* EuAgSF (space group P4/nmm): SevenNet-0 (machine-learned potential) conventional cell volume (8 atoms) 151.6 Å³